Computed values

With r2SCAN, we obtain for the MgBeSn₂P₄(101) surface (I4̄, #82) (half a plane of Mg termination above P) a WF of 4.69 eV.
With G0W0+BSE, we obtain for GaPbIO6 (P312) an E_b^exc of the direct-exciton ground state of 0.533 eV, an energy of the lowest optically active exciton of 3.902 eV and a refractive index at 589 nm including excitonic effects of 2.062.
Calculations on KSbB₂O₆ (Cc, #9) with r2SCAN yield an average vibrational frequency of the potassium atoms of 123 cm⁻¹, an average vibrational frequency of the antimony atoms of 245 cm⁻¹, an average vibrational frequency of the boron atoms of 912 cm⁻¹ and an average vibrational frequency of the oxygen atoms of 512 cm⁻¹.
Calculations on LaNi12 (I4/mmm) with r2SCAN yield an average Bader charge of La of 1.49 e and an average Bader charge of Ni of -0.12 e.